r²SCAN+rVV10 gives half-Heusler ZrCoBi(110) with an orthorhombic YF$_3$(010) overlayer a work per unit area to separate the interface into two free surfaces of 0.688 J/m^2, a minimum interfacial distance of 2.25 Å and an interface dipole potential step ΔV of -0.396 eV.